Calculated properties

HSE run on Cl3 F12 In2 P2 Sb1 in P1 finished: calculated least direct gap = 4.70 eV
r2SCAN+rVV10 run on Ni(001) bonded to ZnF2(100) (rutile structure) (remark: this method failed a lab check: a work of adhesion's change between two substrates) finished: work of separation = 1.14 J/m², work of adhesion (at most twice the metal's surface energy) = 1.14 J/m², contact angle = 127 degrees